Calculated properties

Calculations on Ba2SiO4 (Fddd) with HSE06 hybrid DFT yield a unit cell volume of 978.8 Å³, a number of formula units Z of 8 and a volume per atom of 17.48 Å³.
Calculations on BaNi2Al9 (P6/mmm) with r2SCAN meta-GGA yield a unit cell volume (12 atoms) of 214.1 Å³.
With DFT (PBE), we obtain for V$_2$MoB$_6$ (#191) a unit cell volume of 73.62 Å³ and a number of atoms in the cell of 9.
Calculations on skutterudite RhSb$_3$ with PET-OMat-S+D3(BJ) (machine-learned potential) yield a unit cell volume (32 atoms) of 794.5 Å³.
With LDA+U, we obtain for RuO$_4$ (#121) a unit cell volume (10 atoms) of 132.5 Å³.
Calculations on wurtzite AlSb (#186) with DFT (PBEsol) yield a unit cell volume (4 atoms) of 117.3 Å³ and a volume per atom of 29.32 Å³.
With DFT (PBEsol), we obtain for ScNbN$_2$ (#194) a unit cell volume of 84.64 Å³, a number of formula units Z of 2 and a volume per atom of 10.58 Å³.
Calculations on BaPbTc$_2$O$_6$ (#26) with r2SCAN meta-GGA yield a unit cell volume (20 atoms) of 258.2 Å³ and a volume per atom of 12.91 Å³.
Calculations on Li2GdHoF8 (I-4) with r2SCAN meta-GGA yield a unit cell volume (Z = 2) of 288.5 Å³.
With r2SCAN meta-GGA, we obtain for AgBeAlO$_3$ (#156) a unit cell volume of 57.36 Å³ and a number of formula units Z of 1.
Calculations on ScAl$_3$N$_4$ (#38) with DFT-LDA yield a unit cell volume (16 atoms) of 178.2 Å³.
With MACE-MPA-0 (machine-learned potential), we obtain for Ga$_5$P$_4$As (#166) a unit cell volume (hexagonal axes) of 517.4 Å³, a number of formula units Z of 3 and a volume per atom of 17.25 Å³.
Calculations on Al5C3N (P63/mmc) with r2SCAN meta-GGA yield a unit cell volume (18 atoms) of 199.6 Å³.
With r2SCAN+rVV10, we obtain for BN (#42) a unit cell volume of 71.34 Å³, a number of atoms in the cell of 8 and a volume per atom of 8.917 Å³.
Calculations on Hg$_4$Zn$_4$Se$_3$S$_5$ (#1) with DFT (PBEsol) yield a unit cell volume (16 atoms) of 371.4 Å³.
Calculations on CaGa$_4$ (#69) with r2SCAN meta-GGA yield a unit cell volume (20 atoms) of 397.3 Å³ and a volume per atom of 19.86 Å³.
Calculations on BaZn (Pm-3m) with DFT (PBE) yield a unit cell volume of 68.92 Å³, a number of formula units Z of 1 and a volume per atom of 34.46 Å³.
Calculations on TiNbO$_4$ (#65) with MACE-MPA-0 (machine-learned potential) yield a unit cell volume of 138.3 Å³, a number of atoms in the cell of 12 and a volume per atom of 11.52 Å³.
Calculations on Ba$_2$ZrSi$_2$O$_8$ (#100) with DFT (PBE) yield a unit cell volume of 411.7 Å³ and a number of formula units Z of 2.
Calculations on Sr$_2$Cu$_2$CoO$_2$Se$_2$ (#139) with r2SCAN+rVV10 yield a unit cell volume of 294.1 Å³ and a number of atoms in the cell of 18.
Calculations on TaW (Pm-3m) with DFT (PBEsol) yield a unit cell volume of 33.03 Å³ and a number of formula units Z of 1.
Calculations on CdZnSeTe (#46) with SevenNet-0 (machine-learned potential) yield a unit cell volume of 949.4 Å³ and a number of formula units Z of 8.
With r2SCAN+rVV10, we obtain for MgGaF3 (R3m) a unit cell volume (hexagonal axes, Z = 3) of 190.5 Å³.
Calculations on Cd$_3$Cu$_5$O$_8$ (#44) with PBE+D3(BJ) yield a unit cell volume of 406.0 Å³, a number of formula units Z of 2 and a volume per atom of 12.69 Å³.